Computed values

- Lu-Li-Ag compound LuLi<sub>3</sub>Ag<sub>2</sub> [#12]: hybrid DFT (HSE06) cell volume V 235.9 Å³, number of formula units Z 2
- InGa12AlN14 [Pmm2]: DFT (r2SCAN) volume of the unit cell 324.0 Å³, number of atoms in the cell 28, volume per atom 11.57 Å³
- PbZnSeTe [#156]: BLYP conventional cell volume (12 atoms) 427.5 Å³, volume per atom 35.62 Å³
- Zr-Au compound Zr<sub>4</sub>Au [#139]: hybrid DFT (HSE06) volume of the conventional unit cell (Z = 2) 219.3 Å³
- V-Al compound V<sub>4</sub>Al<sub>5</sub> [#139]: vdW-DF2 unit cell volume 268.1 Å³, number of atoms in the cell 18
- Heusler ScCu<sub>2</sub>In [#225]: r²SCAN+rVV10 unit cell volume (16 atoms) 254.2 Å³
- copper ruthenium oxide (Cu<sub>5</sub>RuO<sub>4</sub>) [#12]: DFT (r2SCAN) volume of the unit cell 1930 Å³, number of formula units Z 16, volume per atom 12.06 Å³
- Ir-Cu-Pt compound Ir<sub>2</sub>Cu<sub>2</sub>Pt [#12]: mBEEF unit cell volume 130.7 Å³, number of formula units Z 2, volume per atom 13.07 Å³